First-principles data

Compound; Space group; Theory; Remark; Energy difference ΔE with respect to the Pmm2 ordered configuration [meV/atom]
TaNb3N4; Cm; rev-vdW-DF2; doubtful: it includes the strain energy of another functional's geometry; -0.560